Simulation summary

Compound; Symmetry; Theory; Result
Mg₄Cd₂S₃Se₃; No. 156; r2SCAN; unit cell volume (Z = 1) 302.8 Å³
Sr2Pd6Ge; Fm-3m; r2SCAN; "unit cell volume (Z = 4) 686.9 Å³; volume per atom 19.08 Å³"
WSc₂C₂; No. 15; PBEsol; unit cell volume (Z = 4) 273.2 Å³
YRa₂SbO₆; No. 225; BEEF-vdW; unit cell volume (Z = 4) 637.7 Å³
SnCdSi₂O₆; No. 148; r2SCAN+rVV10; unit cell volume (hexagonal axes, Z = 6) 730.6 Å³
Co4Ni2Zn2C; P4/mmm; SevenNet-0 (machine-learned potential); "unit cell volume (9 atoms) 99.95 Å³; volume per atom 11.11 Å³"
GaInBr₃; No. 14; r2SCAN+rVV10; unit cell volume (Z = 4) 646.8 Å³
Bi₂ScHf₃As₂; No. 156; HSE06; unit cell volume (Z = 1) 180.4 Å³
CdCu₂GeSe₄; No. 42; BEEF-vdW; "unit cell volume (Z = 4) 787.8 Å³; volume per atom 24.62 Å³"
Al2Ga2P3As; P3m1; r2SCAN; "unit cell volume 167.9 Å³; number of formula units Z 1"
ZnAlAsTe; Cm; r2SCANh; unit cell volume (Z = 6) 610.1 Å³
Al₄NP₂As; No. 115; PET-OMat-S (machine-learned potential); "unit cell volume 145.9 Å³; number of formula units Z 1"
Hf₅Pb₂N₄; No. 164; r2SCAN+rVV10; "unit cell volume 172.4 Å³; number of atoms in the cell 11"
TiAgAl; P3m1; PBEsol; "unit cell volume 48.62 Å³; number of formula units Z 1; volume per atom 16.21 Å³"
epsilon-Ti₂N; -; r2SCAN; "unit cell volume 73.98 Å³; number of atoms in the cell 6; volume per atom 12.33 Å³"
ThOs3P2; P6/mmm; r2SCAN; "unit cell volume 97.08 Å³; number of atoms in the cell 6; volume per atom 16.18 Å³"